First-principles data

When Bi6O8S [C2/m] is calculated with DFT-HSE06, the magnetic moment is 0.00 μB per formula unit.

When U2RhC2 [I4/mmm] is calculated with DFT-PBEsol, the magnetic moment is 1.64 μB per formula unit.

When Nd3BiTe2 [Cmmm] is calculated with r2SCAN+rVV10 (remark: 4f moments left out), the magnetic moment is 0.00 μB per formula unit.

We ran HSE06+D3 on SrPb2O2Cl2 [C2/m] and found that its magnetic moment is 0.00 μB per formula unit.

We ran DFT-r2SCAN on AgNO3 (silver(I) nitrate) [R3c] and found that its magnetic moment is 0.00 μB per formula unit.

We ran DFT-PBE on Ba4Mg3Fe2As6 [Cmcm] and found that its magnetic moment is 0.16 μB per formula unit.

We ran DFT-PBE on RbVTe2 [R-3m] and found that its magnetic moment is 2.0 μB per formula unit.

We ran DFT-r2SCAN on Ag3IrO4 [P4_122] and found that its magnetic moment is 0.00 μB per formula unit.

When LiBaCu2Sb2 [P-3m1] is calculated with DFT-r2SCAN, the magnetic moment is 0.00 μB per formula unit.

When Cu3CeBi2 [P-3m1] is calculated with DFT-HSE06 (remark: another spin order may be lower), the magnetic moment is 1.13 μB per formula unit.

When double perovskite Pr2NiMnO6 is calculated with r2SCAN+U (remark: 4f moments left out), the magnetic moment is 5.0 μB per formula unit.

When BaPd4Sb4 [Cmcm] is calculated with DFT-r2SCAN, the magnetic moment is 0.00 μB per formula unit.

We ran r2SCAN+rVV10 on NaLiWCl6 [Pmmm] and found that its magnetic moment is 0.00 μB per formula unit.

We ran DFT-r2SCAN on Ti4NbC3N2 [I4/mmm] and found that its magnetic moment is 0.00 μB per formula unit.

We ran DFT-r2SCAN on CaPt3 [Pm-3m] and found that its magnetic moment is 0.00 μB per formula unit.

When NaTlUS3 [P2_1/m] is calculated with r2SCAN+rVV10, the magnetic moment is 2.00 μB per formula unit.